Formula, Space group, Theory, Remark, Result
Pb2SnTaO6, #123, SevenNet-0 (machine-learned potential), -, cell volume 139.9 Å³; number of formula units Z 1; volume per atom 13.99 Å³
CuTiGe, #186, DFT (r2SCAN), -, cell volume 86.01 Å³; number of formula units Z 2
HfZrSTeSe2, #6, rev-vdW-DF2, -, cell volume 155.2 Å³; number of formula units Z 1; volume per atom 25.87 Å³
Ca2BiO2(AsO4), #36, DFT (r2SCAN), -, volume of the unit cell (Z = 4) 587.6 Å³
Li4BaBi2, #166, DFT (PBEsol), -, "conventional cell volume (hexagonal axes, Z = 3) 529.6 Å³"
RhPdNi2Si2, #99, PET-OMat-S (machine-learned potential), -, unit cell volume 75.40 Å³; number of atoms in the cell 6
Ti2MoSi, #131, DFT (r2SCAN), -, cell volume V 119.5 Å³; number of formula units Z 2; volume per atom 14.94 Å³
NKN, #6, SevenNet-0 (machine-learned potential), doubtful, unit-cell volume (10 atoms) 134.4 Å³; volume per atom 13.44 Å³
Ba3CS, #2, DFT (r2SCAN), -, conventional cell volume (100 atoms) 3962 Å³
Sr2Ca2Sb2Se, #139, BEEF-vdW, -, unit cell volume (Z = 2) 502.5 Å³
MnCu2Ge, #63, DFT (PBEsol), -, unit cell volume (Z = 4) 198.2 Å³
zinc-blende BP, F-43m, DFT (PBEsol), -, unit cell volume (Z = 4) 92.35 Å³; volume per atom 11.54 Å³